* rhombohedral CuLaS2 (R-3m): PET-MAD-S 1.6 (machine-learned potential) unit cell volume (hexagonal axes, Z = 3) 355.0 Å³
* YZn3InO6 (R3m): SevenNet-l3i5+D3(BJ) (machine-learned potential) unit cell volume (hexagonal axes, 33 atoms) 447.9 Å³
* Ba2AgScO4 (P4/mmm): HSE unit cell volume (Z = 1) 142.8 Å³
* tetragonal AgPd8 (I4/mmm): EAM (force field) unit cell volume 268.6 Å³, number of formula units Z 2
* orthorhombic Au3NaTe4Zr (Imm2): SevenNet-l3i5 (machine-learned potential) unit cell volume (36 atoms) 1153 Å³
* rhombohedral lead zirconate (R3m): r²SCAN (remark: doubtful: two programs disagree under PBEsol) unit cell volume (hexagonal axes, 15 atoms) 221.1 Å³
* t-tellurium: r²SCAN unit cell volume (3 atoms) 108.4 Å³, volume per atom 36.13 Å³
* Sn2SeTe (Pmmn): DFT-LDA unit cell volume 229.5 Å³, number of formula units Z 2
* Na3As (Pm-3m): GGA-PBEsol unit cell volume (4 atoms) 175.7 Å³, volume per atom 43.94 Å³
* Ga2CrAsTe3 (P3m1): r2SCAN+rVV10 unit cell volume 187.4 Å³, number of atoms in the cell 7, volume per atom 26.77 Å³
* rhombohedral CaFNSr (R3m): r²SCAN unit cell volume (hexagonal axes, 12 atoms) 204.6 Å³
* orthorhombic CHfNb2 (Cmmm): r²SCAN unit cell volume (8 atoms) 128.7 Å³
* tetragonal BaCoMnP2 (I-4m2): MACE-MPA-0 (machine-learned potential) unit cell volume (Z = 2) 182.6 Å³
* orthorhombic Cd3SeTe2 (Imm2): TPSS unit cell volume (12 atoms) 406.2 Å³, volume per atom 33.85 Å³
* tetragonal Cu4MnSc5 (P4/mmm): MACE-MPA-0 (machine-learned potential) unit cell volume 173.8 Å³, number of atoms in the cell 10
* CdI2-type CaI2 (P-3m1): rVV10 unit cell volume (3 atoms) 119.9 Å³
* orthorhombic AuCa2N (Cmcm): r2SCAN+D4 unit cell volume 311.1 Å³, number of formula units Z 4
* monoclinic Al2GaGdO6 (Cm): GGA-PBEsol unit cell volume 225.5 Å³, number of atoms in the cell 20, volume per atom 11.27 Å³
* monoclinic Hf3S8Zr (Cm): rev-vdW-DF2 unit cell volume 537.0 Å³, number of formula units Z 2, volume per atom 22.38 Å³
* tetragonal FeIrO6Sr2 (P4/mmm): r²SCAN unit cell volume (Z = 1) 120.4 Å³
* Ag3BiSe4 (I-42m): PET-OMat-S (machine-learned potential) unit cell volume 466.5 Å³, number of atoms in the cell 16, volume per atom 29.15 Å³
* tetragonal FePt (I41/amd): SevenNet-0 (machine-learned potential) unit cell volume (8 atoms) 111.2 Å³
* tetragonal BaHf2O6Sr (P4/mmm): SevenNet-l3i5 (machine-learned potential) unit cell volume (10 atoms) 145.2 Å³, volume per atom 14.52 Å³
* marcasite-type RuAs2 (Pnnm): r²SCAN unit cell volume (Z = 2) 101.2 Å³
* rocksalt titanium nitride (Fm-3m): LAK unit cell volume 78.11 Å³, number of atoms in the cell 8, volume per atom 9.763 Å³
* hexagonal C2N3Nb3Ta2 (P-6m2): GGA-PBEsol unit cell volume (Z = 1) 109.0 Å³
* triclinic Ca4O20Si4Ti3Zr (P-1): PBE0 unit cell volume (32 atoms) 377.6 Å³, volume per atom 11.80 Å³
* tetragonal HgSeSnTe (P4/mmm): DFT-LDA unit cell volume 104.7 Å³, number of atoms in the cell 4
* LiSrBi2Br (P4/nmm): r2SCAN+rVV10 unit cell volume 369.7 Å³, number of formula units Z 2
* hexagonal OsPb3Sc5 (P63/mcm): r²SCAN unit cell volume 411.7 Å³, number of atoms in the cell 18
* Y6C2NSe3 (C2/m): r²SCAN unit cell volume 473.0 Å³, number of formula units Z 2, volume per atom 19.71 Å³
* NiAs-type platinum monobismuthide: rev-vdW-DF2 unit cell volume 96.07 Å³, number of atoms in the cell 4